GGA-PBEsol gives monoclinic SnSiGe₃O₉ (C2, no. 5) a unit-cell volume (28 atoms) of 343.0 Å³ and a volume per atom of 12.25 Å³.

PET-OMAD-S (machine-learned potential) predicts that CsCl-type CsAu has a cell volume V of 71.94 Å³ and a number of atoms in the cell of 2.

r²SCAN gives monoclinic SnSi₄ (C2/m, no. 12) a conventional cell volume of 454.0 Å³, a number of formula units Z of 4 and a volume per atom of 22.70 Å³.

GGA-PBEsol gives tetragonal TiNbMoSi (P4mm, no. 99) a unit cell volume (4 atoms) of 61.29 Å³.

GGA-PBE gives rhombohedral Ca₂ScRuO₆ (R3̄, no. 148) a cell volume (hexagonal axes, Z = 3) of 368.3 Å³.

r²SCAN predicts that triclinic AgHf₁₄ZrO₃₂ (P1, no. 1) has a cell volume V of 555.8 Å³ and a number of formula units Z of 1.

r²SCAN+U predicts that monoclinic Rb₅Ce₂Br₁₂ (C2/m, no. 12) has a unit cell volume of 1469 Å³ and a number of formula units Z of 2.

HSE06 gives rhombohedral CuGePS (R3m, no. 160) a conventional cell volume (hexagonal axes, Z = 3) of 227.0 Å³ and a volume per atom of 18.92 Å³.

GGA-PBEsol gives tetragonal Bi₂O₂Se (I4/mmm, no. 139) a unit cell volume of 182.3 Å³ and a number of atoms in the cell of 10.

GGA-PBE predicts that rhombohedral ZnTe (R3m, no. 160) has a unit cell volume (hexagonal axes) of 477.5 Å³ and a number of formula units Z of 9.

PET-OMAD-S (machine-learned potential) gives pyrite-type CdSe2 (Pa-3) a unit-cell volume of 288.6 Å³ and a number of formula units Z of 4.

r²SCAN+SOC gives hexagonal Hf₂HgN (P6₃/mmc, no. 194) a unit cell volume of 131.6 Å³, a number of atoms in the cell of 8 and a volume per atom of 16.45 Å³.

GGA-PBEsol gives MoAl12 (Im-3) a volume of the conventional unit cell of 427.9 Å³ and a number of formula units Z of 2.

PET-OMat-S (machine-learned potential) gives monoclinic Ga₂Al₂NSb₃ (Cm, no. 8) a unit cell volume of 384.5 Å³ and a number of atoms in the cell of 16.

GGA-PBEsol gives orthorhombic Ga₃P₂As (Imm2, no. 44) a unit cell volume of 250.7 Å³, a number of formula units Z of 2 and a volume per atom of 20.89 Å³.

LDA predicts that Hf4RhAg (P4/mmm) has a conventional cell volume (Z = 1) of 111.1 Å³.

r²SCAN predicts that monoclinic SiGe (Cm, no. 8) has a volume of the unit cell of 256.2 Å³, a number of atoms in the cell of 12 and a volume per atom of 21.35 Å³.

PET-OMat-S (machine-learned potential) gives orthorhombic HfTa₂Ge₂Si₄ (C222, no. 21) a volume of the conventional unit cell of 283.2 Å³ and a number of atoms in the cell of 18.

GGA-PBEsol predicts that hexagonal SrTl₂P₂ (P6₃/mmc, no. 194) has a unit cell volume of 271.1 Å³ and a number of formula units Z of 2.

OFR2 gives orthorhombic Ti₃Te (Cmcm, no. 63) a unit cell volume (16 atoms) of 291.3 Å³.

AM05 predicts that monoclinic Cd₂Hg₄S₃Se₃ (Cm, no. 8) has a unit cell volume (Z = 2) of 659.4 Å³.

r²SCAN gives SrInGaO4 (P2/c) a cell volume V of 198.9 Å³ and a number of formula units Z of 2.

PET-OMAD-S (machine-learned potential) gives orthorhombic Hf₂GeSiO₈ (Pmmm, no. 47) a volume of the unit cell (12 atoms) of 128.1 Å³.

BEEF-vdW predicts that trigonal CuSn₄ (P3₁21, no. 152) has a conventional cell volume (15 atoms) of 386.7 Å³.

r²SCAN gives orthorhombic Ac₃AlS₆ (Cmc2₁, no. 36) a unit-cell volume of 1143 Å³ and a number of formula units Z of 4.

r²SCAN+rVV10 gives triclinic Cs₃Te₂Se₂ (P1̄, no. 2) a unit cell volume (7 atoms) of 296.9 Å³.

r²SCAN predicts that HfSnO4 (P2/c) has a unit cell volume (Z = 2) of 145.1 Å³ and a volume per atom of 12.09 Å³.

r²SCAN gives Pb2SiS4 (Ibam) a unit cell volume (28 atoms) of 822.4 Å³.

PET-OMat-S (machine-learned potential) gives orthorhombic Ge₃Si₂C₃ (Fmm2, no. 42) a unit cell volume of 436.6 Å³ and a number of atoms in the cell of 32.

GGA-PBEsol predicts that trigonal In₂AlAsSb₂ (P3m1, no. 156) has a conventional cell volume (Z = 1) of 183.1 Å³.

r²SCAN+rVV10 gives orthorhombic NiGeO₄ (Pnma, no. 62) a cell volume (Z = 4) of 220.1 Å³.

HSE06 gives rhombohedral CaHfO₃ (R3̄c, no. 167) a cell volume (hexagonal axes, 30 atoms) of 384.8 Å³.